First-principles data

According to r2SCAN, Pt7AlGe2 [I4/mmm] has a unit-cell volume of 317.4 Å³ and a number of atoms in the cell of 20.

At the HSEsol level, monoclinic Ag2CS3 [P21/m, monoclinic] shows a unit-cell volume (Z = 2) of 245.9 Å³.